At the PET-OMat-S (machine-learned potential) level, Sn2Sc2Se5 in Cm shows a volume of the conventional unit cell of 481.2 Å³ and a number of formula units Z of 2.
At the MACE-MPA-0+D3(BJ) (machine-learned potential) level, orthorhombic AsF₃ in Ama2 (remark: doubtful: it relaxed to a cell whose proportions differ from the given one's by over 8%) shows a cell volume (16 atoms) of 289.6 Å³.
According to r2SCAN+D3(BJ), WNb2S4Se2 in P3m1 has a volume of the conventional unit cell (Z = 1) of 183.0 Å³.
According to EAM (force field), orthorhombic Ag₅Pt in Pmmm has a volume of the unit cell of 97.90 Å³ and a number of formula units Z of 1.
According to PBEsol, HfIr2Ga in Fmmm has a volume of the conventional unit cell (Z = 4) of 246.0 Å³ and a volume per atom of 15.38 Å³.
According to r²SCAN, monoclinic TlICl₄ in C2/c has a unit cell volume (24 atoms) of 823.0 Å³ and a volume per atom of 34.29 Å³.
According to PBE, triclinic Fe₃Sn₂F₁₃ in P1̄ has a unit cell volume (18 atoms) of 292.3 Å³.
At the SevenNet-0+D3(BJ) (machine-learned potential) level, monoclinic C₂As₄O₄Se₃ in C2/c shows a unit cell volume of 1028 Å³, a number of atoms in the cell of 52 and a volume per atom of 19.76 Å³.
At the r2SCAN+U level, tetragonal Ba₁₆Cu₇ThHfTe₇O₄₈ in P4/mmm shows a conventional cell volume of 1122 Å³ and a number of atoms in the cell of 80.
According to r²SCAN, tetragonal SmNi₂P₂ in I4/mmm has a cell volume V (Z = 2) of 144.0 Å³.
At the r²SCAN level, monoclinic Li₂Mn₃PuS₆ in C2/m shows a cell volume (24 atoms) of 436.1 Å³.
According to r²SCAN, tetragonal NaBiCu₂F₈ in I422 has a unit-cell volume of 307.2 Å³ and a number of formula units Z of 2.